DFT results

At the GGA-PBEsol level, Ca10N4SeS3 (space group #1) shows a unit-cell volume of 366.8 Å³ and a number of formula units Z of 1. According to r²SCAN, BaSrCu2 (space group P4/mmm) has a unit-cell volume of 112.8 Å³, a number of formula units Z of 1 and a volume per atom of 28.19 Å³. According to r²SCAN, Sr6AuN (space group C2/m) has a unit-cell volume (Z = 2) of 637.2 Å³ and a volume per atom of 39.82 Å³. According to r²SCAN+U+rVV10, Li8Fe4O11 (space group P1) has a unit-cell volume of 208.8 Å³ and a number of formula units Z of 1.